Computed values

LiMnScSe3 [#182], element: Mn by r2SCAN+U+V (U and V by linear response) => band gap calculated with r²SCAN+U+V 2.29 eV
Mn4AsCl5 [P2/m], element: Mn by r2SCAN+U+V (U and V by linear response) => band gap calculated with r²SCAN+U+V 2.21 eV